Simulation summary

monoclinic Zr₃Ni₄Si₂Ge₂ (Cm, No. 8) was studied in MACE-MPA-0 (machine-learned potential), where its unit cell volume equals 326.8 Å³, its number of formula units Z equals 2 and its volume per atom equals 14.85 Å³.
Within EAM (force field), cubic Pt₃Al is found to have a unit cell volume (Z = 1) of 60.04 Å³.
tetragonal CaAgPb₂ (P4/nmm, No. 129) was studied in DFT (PBEsol), where its unit-cell volume equals 205.3 Å³, its number of atoms in the cell equals 8 and its volume per atom equals 25.67 Å³.
Within r2SCAN meta-GGA, cubic MgAl₃ (Pm-3m, No. 221) is found to have a cell volume of 69.12 Å³, a number of formula units Z of 1 and a volume per atom of 17.28 Å³.
Within SCAN, cubic NbRh₇ (Fm-3m, No. 225) is found to have a unit cell volume (32 atoms) of 446.2 Å³.
Within r2SCAN+U, Ni3Ti5GeO15 (P21) is found to have a cell volume V (48 atoms) of 538.6 Å³.
monoclinic La₂YTa₂SbO₁₂ (C2/c, No. 15) was studied in HSEsol, where its cell volume (Z = 4) equals 931.7 Å³.
Within PBE+D3(BJ), WMoS4 (P-6m2) is found to have a cell volume of 104.0 Å³, a number of atoms in the cell of 6 and a volume per atom of 17.34 Å³.
Within PET-MAD-S 1.6 (machine-learned potential), InCuAl2O4 (P-6m2) is found to have a unit cell volume (8 atoms) of 86.92 Å³.
rhombohedral perovskite RbGeBr₃ was studied in r2SCAN meta-GGA, where its volume of the unit cell (hexagonal axes, Z = 3) equals 542.1 Å³ and its volume per atom equals 36.14 Å³.
Zr2SnS6 (P-3m1) was studied in rev-vdW-DF2, where its unit cell volume equals 203.2 Å³ and its number of formula units Z equals 1.
B2 NiAl was studied in DFT-LDA, where its volume of the conventional unit cell equals 22.71 Å³ and its number of formula units Z equals 1.
NaAgC2 (P4/mmm) was studied in HSE06 hybrid DFT, where its unit cell volume (4 atoms) equals 76.39 Å³ and its volume per atom equals 19.10 Å³.
tetragonal Pb₂Mg₂SeTe₃ (P-4m2, No. 115) was studied in r2SCAN meta-GGA, where its cell volume V equals 301.4 Å³, its number of formula units Z equals 1 and its volume per atom equals 37.68 Å³.
Within DFT (PBEsol), tetragonal Ni₂Si₃ (P-4c2, No. 116) is found to have a unit cell volume of 249.4 Å³ and a number of atoms in the cell of 20.
Within HSE06 hybrid DFT, monoclinic BaW₂Se₆ (C2/m, No. 12) is found to have a cell volume V of 514.7 Å³, a number of atoms in the cell of 18 and a volume per atom of 28.59 Å³.